DFT results

r2SCAN+SOC gives TaNbC2 [P-6m2] a volume of the conventional unit cell of 52.36 Å³, a number of formula units Z of 1 and a volume per atom of 13.09 Å³.
DFT (PBEsol) gives HfWN2 [P-3m1] a volume of the conventional unit cell (Z = 1) of 42.88 Å³.
r2SCAN meta-GGA gives Mn3Bi [Pmmn] a volume of the conventional unit cell (8 atoms) of 167.0 Å³ and a volume per atom of 20.87 Å³.
MS-PBEl gives Ba2SrTlO [P4/mmm] a volume of the conventional unit cell of 161.4 Å³ and a number of formula units Z of 1.
r2SCAN+rVV10 predicts that CaHBO3 [P21] has a volume of the conventional unit cell (Z = 2) of 126.4 Å³.
PET-OMAD-S+D3(BJ) (machine-learned potential) gives ScGa2AlN4 [Pm] a volume of the conventional unit cell of 92.77 Å³ and a number of formula units Z of 1.
r2SCAN meta-GGA gives CuSn2 [Pa-3] a volume of the conventional unit cell (Z = 4) of 268.0 Å³.
r2SCAN meta-GGA predicts that TiInN2 [P4/mmm] has a volume of the conventional unit cell (4 atoms) of 44.88 Å³.